crystal; space group; functional; result
Sr3Lu4O9; R32, #155; r²SCAN; "hole effective mass in the ab plane 6.0 m_e; hole effective mass along [001] 1.2 m_e"
MnNb2S6; C2/m, #12; r²SCAN+rVV10; "mh* (∥ b) 3.0 m_e; effective mass of holes at 20° to the ab-plane normal 4.3 m_e; mh* (20° from a) 10 m_e"
Mg(XeF2)2(AsF6)2; Pbam, #55; r²SCAN+rVV10; "hole effective mass along a 2.5 m_e; hole effective mass along [001] 34 m_e"
C12H24HgI2O6; C2/m, #12; r²SCAN+rVV10; "hole effective mass at 10 degrees from the crystallographic c direction 3.3 m_e; effective mass of holes at 10° to the bc-plane normal 16 m_e; mh* (∥ b) 47 m_e"
Rb2K2PdO4; C2/m, #12; r²SCAN; "hole effective mass along a 9.1 m_e; mh* (∥ b) 17 m_e"
K3La2NdO6; C2/m, #12; r²SCAN; "mh* (4° from a) 2.7 m_e; mh* (∥ b) 2.9 m_e; effective mass of holes at 4° to the ab-plane normal 18 m_e"
Li2Tl2PuSe4; C2/m, #12; r²SCAN+rVV10; "hole mass along an axis tilted 20° from [101] 0.59 m_e; mh* (∥ b) 0.89 m_e; hole mass along an axis tilted 19° from [10−1] 3.6 m_e"
Ag6TaVSe8; P-4m2, #115; r²SCAN+rVV10; "hole effective mass in the ab plane 0.76 m_e; hole effective mass along [001] 0.68 m_e"
Rb2KNpS4; P2/m, #10; r²SCAN+rVV10; "mh* (∥ b) 1.2 m_e; hole effective mass along [101] 47 m_e"
GaAsO3; R3m; r²SCAN; "hole effective mass in the ab plane 1.5 m_e; hole effective mass along [001] 3.5 m_e"
ZrGeCl6; C2/m, #12; r²SCAN+rVV10; "hole effective mass along [101] 0.31 m_e; hole effective mass along [10−1] 0.54 m_e; mh* (∥ b) 6.3 m_e"
K2ZnSi2O6; C2221; r²SCAN; "hole effective mass along [001] 4.0 m_e; mh* (∥ b) 6.7 m_e; hole effective mass along a 13 m_e"
KInSnCl4; I4mm, #107; r²SCAN+rVV10; hole effective mass in the ab plane 0.17 m_e
C10H11N3O3; P-1, #2; r²SCAN+rVV10; "mh* (7° from a) 3.6 m_e; hole mass along an axis tilted 8° from [01−1] 6.5 m_e; hole mass along an axis tilted 22° from [111] 23 m_e"
CsNaPbO3; Cmcm; r²SCAN; "hole effective mass along [001] 0.97 m_e; hole effective mass along a 2.5 m_e"
RbBe2P3O10; C2/c, #15; r²SCAN; "hole effective mass at 8 degrees from the crystallographic c direction 19 m_e; mh* (∥ b) 25 m_e"
Cs2LiScBr6; R-3m, #166; r²SCAN+rVV10; "hole effective mass in the ab plane 2.0 m_e; hole effective mass along [001] 4.7 m_e"
RbTlB2Cl8; P-3, #147; r²SCAN+rVV10; hole effective mass in the ab plane 3.2 m_e
NbO(PO4); Pna21, #33; r²SCAN; "hole effective mass along [001] 1.4 m_e; mh* (∥ b) 4.4 m_e; hole effective mass along a 17 m_e"
RbPbYCl6; P-31c, #163; r²SCAN+rVV10; "hole effective mass in the ab plane 13 m_e; hole effective mass along [001] 20 m_e"
C8H40N4O16P4; P21/c, #14; r²SCAN+rVV10; "hole mass along an axis tilted 21° from [10−1] 7.2 m_e; hole mass along an axis tilted 3° from [101] 20 m_e; mh* (∥ b) 27 m_e"
Ag2HgSiSe2S2; C2, #5; r²SCAN; "mh* (∥ b) 0.68 m_e; hole effective mass along [001] 0.77 m_e; hole effective mass along a* 5.7 m_e"
LiGe2O2(AsO4); C2/c, #15; r²SCAN; "effective mass of holes at 26° to the ab-plane normal 1.5 m_e; mh* (∥ b) 2.9 m_e; hole mass along an axis tilted 2° from [10−1] 10 m_e"
RbPbAsO4; P21/m, #11; r²SCAN; "mh* (∥ b) 2.8 m_e; hole effective mass along a 3.8 m_e"